{"compound": "ScRh₃B₂", "space_group": "P6/mmm", "method": "DFT (r2SCAN)", "remark": "metallic, and in good metals electrons carry most of the heat", "bulk/shear modulus ratio": 2.09, "longitudinal sound velocity vL [km s⁻¹]": 6.79, "sound velocity vT (shear mode) [km s⁻¹]": 3.67, "average sound velocity [km s⁻¹]": 4.10, "Debye temperature [K]": 525, "minimum lattice thermal conductivity [W/m-K]": 1.5}
{"compound": "half-Heusler HfIrBi", "space_group": "F-43m", "method": "DFT (r2SCAN)", "bulk/shear modulus ratio": 2.41, "longitudinal sound velocity vL [km s⁻¹]": 4.01, "sound velocity vT (shear mode) [km s⁻¹]": 2.07, "average sound velocity [km s⁻¹]": 2.32, "Debye temperature [K]": 246, "minimum lattice thermal conductivity [W/m-K]": 0.58}
{"compound": "CuMgPdO₄", "space_group": "Imma", "method": "DFT (r2SCAN)", "bulk/shear modulus ratio": 3.22, "longitudinal sound velocity vL [km s⁻¹]": 6.32, "sound velocity vT (shear mode) [km s⁻¹]": 2.96, "average sound velocity [km s⁻¹]": 3.34, "Debye temperature [K]": 446, "minimum lattice thermal conductivity [W/m-K]": 1.4}
{"compound": "LaPd3Ga2", "space_group": "P6/mmm", "method": "DFT (r2SCAN)", "remark": "metallic, and in good metals electrons carry most of the heat", "bulk/shear modulus ratio": 2.43, "longitudinal sound velocity vL [km s⁻¹]": 4.64, "sound velocity vT (shear mode) [km s⁻¹]": 2.39, "average sound velocity [km s⁻¹]": 2.68, "Debye temperature [K]": 303, "minimum lattice thermal conductivity [W/m-K]": 0.76}
{"compound": "La2CuPN", "space_group": "P21/m", "method": "DFT (r2SCAN)", "remark": "metallic, and in good metals electrons carry most of the heat", "bulk/shear modulus ratio": 1.95, "longitudinal sound velocity vL [km s⁻¹]": 5.07, "sound velocity vT (shear mode) [km s⁻¹]": 2.79, "average sound velocity [km s⁻¹]": 3.11, "Debye temperature [K]": 341, "minimum lattice thermal conductivity [W/m-K]": 0.80}
{"compound": "Zr₅Pb₃Se", "space_group": "P6₃/mcm", "method": "DFT (r2SCAN)", "remark": "metallic, and in good metals electrons carry most of the heat", "bulk/shear modulus ratio": 1.73, "longitudinal sound velocity vL [km s⁻¹]": 4.52, "sound velocity vT (shear mode) [km s⁻¹]": 2.58, "average sound velocity [km s⁻¹]": 2.87, "Debye temperature [K]": 303, "minimum lattice thermal conductivity [W/m-K]": 0.68}
{"compound": "Mg₁₃In₃", "space_group": "Amm2", "method": "DFT (r2SCAN)", "remark": "metallic, and in good metals electrons carry most of the heat", "bulk/shear modulus ratio": 2.52, "longitudinal sound velocity vL [km s⁻¹]": 4.61, "sound velocity vT (shear mode) [km s⁻¹]": 2.35, "average sound velocity [km s⁻¹]": 2.63, "Debye temperature [K]": 277, "minimum lattice thermal conductivity [W/m-K]": 0.65}
{"compound": "Cu3Sn(PO4)4", "space_group": "Pm", "method": "DFT (r2SCAN)", "bulk/shear modulus ratio": 1.63, "longitudinal sound velocity vL [km s⁻¹]": 4.67, "sound velocity vT (shear mode) [km s⁻¹]": 2.71, "average sound velocity [km s⁻¹]": 3.01, "Debye temperature [K]": 387, "minimum lattice thermal conductivity [W/m-K]": 1.0}